Computed values

r²SCAN+rVV10 predicts that tetragonal Ag4Br2ClI in I-42m, tetragonal has a cell volume of 477.1 Å³ and a number of formula units Z of 2.
r²SCAN+rVV10 gives monoclinic Br3IZr2 in Pm, monoclinic a cell volume V of 159.2 Å³ and a number of atoms in the cell of 6.
vdW-DF-cx predicts that orthorhombic BiSSe in Cmc2_1, orthorhombic has a unit-cell volume of 614.2 Å³ and a number of formula units Z of 8.
RPBE gives BN in F-43m a unit cell volume of 48.17 Å³ and a number of atoms in the cell of 8.
DFT (r2SCAN) predicts that ThOS in P4/nmm has a cell volume of 107.1 Å³ and a number of atoms in the cell of 6.
DFT (r2SCAN) predicts that orthorhombic Cu3Ni3Pt2 in Fmmm, orthorhombic has a volume of the conventional unit cell (32 atoms) of 389.9 Å³ and a volume per atom of 12.18 Å³.
MACE-MPA-0 (machine-learned potential) predicts that η2-AlCu has a unit-cell volume of 280.7 Å³ and a number of atoms in the cell of 20.
DFT-PBE predicts that La2Ni5Cu5 in Amm2 has a unit-cell volume of 361.5 Å³ and a number of atoms in the cell of 24.
DFT (r2SCAN) predicts that tetragonal CaHfPt2 in P4/mmm, tetragonal has a unit cell volume of 80.04 Å³ and a number of formula units Z of 1.
PET-OMat-S (machine-learned potential) gives monoclinic K2NbO6Ta in Pm, monoclinic a volume of the conventional unit cell of 133.8 Å³ and a number of formula units Z of 1.
DFT-PBEsol predicts that orthorhombic Al10Ba10InSb in Pmm2, orthorhombic has a volume of the conventional unit cell (22 atoms) of 682.5 Å³ and a volume per atom of 31.02 Å³.
r²SCAN+D4 predicts that orthorhombic FHO2Te in P2_12_12_1, orthorhombic has a unit cell volume (20 atoms) of 256.2 Å³.